Simulation summary

ZrO2 (Pca21), F on O's site, site 4a at 0.13 0.43 0.36
functional: r2SCAN with HSE06 band edges
remark: further charges may be stable
zero-phonon energy for hole capture at a centre of charge 0: 4.91 eV
relaxation energy for hole capture in charge state 0: 0.79 eV
mean phonon energy ħω for hole capture at q = 0: 66 meV
lower bound on the Huang–Rhys factor S for hole capture in charge state 0: 11.9
classical energy barrier for hole capture by multiphonon emission at charge 0: 5.41 eV
E_em (radiative h⁺ capture, initial charge 0): 4.13 eV

ZrTiNb2O6N2 (P-1)
functional: DD-RSH-CAM with spin-orbit coupling
calculated band-gap energy: 3.47 eV